Simulation summary

MgSc2Au in Fm-3m by LDA → formation energy per atom -0.44 eV atom⁻¹
LaYAgZn in P4mm by PBEsol → density of states N(E) averaged over approximately EF ± 0.2 eV 0.978 states/eV per atom, average Fermi velocity 2.739 10⁵ m/s, Voigt–Reuss–Hill shear modulus 24.03 GPa, Hill Young's modulus EH 63.90 GPa, elastic tensor component C11 81.28 GPa, elastic tensor component C12 51.46 GPa
YSi3 in Cmcm by r2SCAN (remark: metallic, and in good metals electrons carry most of the heat) → Pugh's ductility index (B/G) 1.39, vl 6.87 km/s, S-wave velocity VS 4.16 km/s, Debye-averaged speed of sound 4.60 km/s, ΘD 513 K, κ_min 1.2 W/m-K
defect chalcopyrite zinc aluminum selenide, (100) surface plane, terminated by half a layer of Se, with ZnAl2 beneath, from the bulk band edges by HSE06 → surface ionization potential 7.44 eV
TiCrSb in Pnma, cell parameters taken from ZrCrSb by PBEsol → net magnetic moment μ 0.00 μB per atom
HgCdGeSe4 in I-4 by r²SCAN+rVV10 → main component Vzz of the EFG tensor at Se 25.1 ×10²¹ V/m², Se-site field-gradient asymmetry parameter 0.59
Ge2SeS3 in Cm by HSE06 → calculated VBM–CBM gap 2.66 eV
SrMgBiH in P4/nmm by r²SCAN shifted to the HSE06 gap → calculated E_onset − Eg 1.02 eV, lowest photon energy with direct absorption coefficient α_dir ≥ 10 μm⁻¹ 2.61 eV, α_direct at λ = 589 nm 2.1 per μm, theoretical maximum power conversion efficiency of a 0.5 μm thick solar cell from direct absorption 11.3 %